Calculated properties

compound  theory  remark  κ_min (Cahill-Pohl, 300 K) [W/(m K)]  Cahill-Pohl minimum thermal conductivity at high temperature [W/(m K)]  longitudinal sound velocity vl [km/s]  shear sound velocity [km/s]
amorphous InGaTe (atomic ratio In:Ga:Te = 8:5:87)  r²SCAN+rVV10  a learned potential made the glass; its conductivities tend to be high  0.24  0.24  2.24  1.20
amorphous Sn–Zn–Ga–O (15.6 at.% Sn, 15.6 at.% Zn, 8.8 at.% Ga and 60 at.% O)  r²SCAN+rVV10  a learned potential made the glass  0.99  1.1  5.32  2.71
amorphous Si–La–B–Ge–O (17.9 at.% Si, 7.5 at.% La, 6.8 at.% B, 3.6 at.% Ge and 64.3 at.% O)  r²SCAN+rVV10  a learned potential made the glass  0.90  0.99  4.82  2.70
amorphous GeSbTe (atomic ratio Ge:Sb:Te = 30:18:52)  r²SCAN+rVV10  a learned potential made the glass; its conductivities tend to be high  0.27  0.28  2.41  1.32
amorphous Sn–Ga–O (23 at.% Sn, 12.4 at.% Ga and 64.6 at.% O)  r²SCAN+rVV10  a learned potential made the glass  1.0  1.2  5.42  2.83
amorphous Al50Si38Zr12 oxide  r²SCAN+rVV10  a learned potential made the glass  1.2  1.4  6.58  3.73
amorphous Nb40Ta30Ti30 oxide  r²SCAN+rVV10  a learned potential made the glass  0.87  0.95  4.64  2.50
amorphous Si89N11 at 2.247 g/cm³  r²SCAN+rVV10  a learned potential made the glass  1.1  1.3  7.68  4.60
amorphous Hf–La–Ta–O (19.5 at.% Hf, 7.7 at.% La, 6.4 at.% Ta and 66.4 at.% O)  r²SCAN+rVV10  a learned potential made the glass  0.81  0.88  4.37  2.27
amorphous Zn–In–Hf–Ge–O (16.3 at.% Zn, 11.4 at.% In, 7.3 at.% Hf, 5.7 at.% Ge and 59.3 at.% O)  r²SCAN+rVV10  a learned potential made the glass  0.89  0.98  4.70  2.40
amorphous Si–Al–O (25.2 at.% Si, 9.8 at.% Al and 65 at.% O)  r²SCAN+rVV10  a learned potential made the glass  1.1  1.3  6.01  3.58
amorphous Hf–La–Al–O–N (27.6 at.% Hf, 8.9 at.% La, 2.3 at.% Al, 39.1 at.% O and 22 at.% N)  r²SCAN+rVV10  a learned potential made the glass  0.83  0.92  4.69  2.42
amorphous GeTeSe (atomic ratio Ge:Te:Se = 6:60:34)  r²SCAN+rVV10  a learned potential made the glass; its conductivities tend to be high  0.22  0.22  2.04  1.07
amorphous Zr–Hf–Ta–O (22 at.% Zr, 8.2 at.% Hf, 2.6 at.% Ta and 67.1 at.% O)  r²SCAN+rVV10  a learned potential made the glass  0.97  1.1  5.20  2.66
amorphous Hf–Y–Al–O–N (22.8 at.% Hf, 8.3 at.% Y, 6.8 at.% Al, 49.7 at.% O and 12.4 at.% N)  r²SCAN+rVV10  a learned potential made the glass  0.94  1.1  5.09  2.68
amorphous Si–Ca–O (26.7 at.% Si, 9.9 at.% Ca and 63.4 at.% O)  r²SCAN+rVV10  a learned potential made the glass  1.0  1.2  5.80  3.28
amorphous Si79Ti21 oxide  r²SCAN+rVV10  a learned potential made the glass; the cells have voids  0.97  1.1  5.36  3.21